strontium tantalum fluoride (SrTaF7) (P2_1/m, No. 11), La(Sr) defect by r2SCAN with HSE06 band edges (remark: further charges may be stable; Its formation energy is below zero at every Fermi level, so either the crystal takes up this defect in bulk, or a competing phase that would limit it isn't listed) → photoluminescence linewidth at 300 K for recombination of a valence-band hole with the defect in charge state 0 0.75 eV
sodium calcium uranium sulfide (Na2CaUS4) (I-4m2, No. 119) by DFT-r2SCAN → valence-band separation Ev1 − Ev2 within the VBM spin channel 0.07 eV